{"formula": "Zr3Mo2TeS9", "sg": "P312", "xc": "r2SCAN+rVV10", "unit cell volume (30 atoms) [Å³]": 670.2}
{"formula": "sarcopside iron(II) phosphate", "xc": "r2SCAN+U", "unit cell volume (Z = 2) [Å³]": 303.7, "volume per atom [Å³]": 11.68}